Simulation summary

DFT-r2SCAN gives LaMg$_3$Ru (No. 11) a hyperbolic bandwidth of 0.00 eV and a mean interband ε″ (800–2500 nm) of 46.
DFT-r2SCAN predicts that Ag$_2$Ca$_5$Rh$_2$ (No. 64) has a hyperbolic bandwidth of 0.00 eV and a mean interband ε″ (800–2500 nm) of 36.